When I-Cu2WS4 in I-42m is calculated with r²SCAN+D4, the magnetic moment is 0.00 μB per formula unit.
We ran DFT (r2SCAN) on Ni3Ga in Pm-3m and found that its net magnetic moment is 0.97 μB per formula unit.
We ran DFT-PBEsol on TiNbCo4 in Pmma (remark: doubtful; another spin order may be lower) and found that its total magnetic moment is 1.36 μB per formula unit.
We ran DFT (r2SCAN) on LaMo2SbO9 in C2/c and found that its total magnetic moment is 0.00 μB per formula unit.
When Ge5SeS4 in C2/m is calculated with HSEsol, the total magnetic moment is 0.00 μB/formula unit.
When NiZnSSe in Cm is calculated with DFT (LDA), the total magnetic moment is 0.00 μB per formula unit.
When Mg2Sb in F-43m is calculated with DFT (r2SCAN), the magnetic moment is 0.00 μB per formula unit.
We ran DFT (r2SCAN) on Sc3Ge4 in Cmcm and found that its net moment is 0.00 μB/formula unit.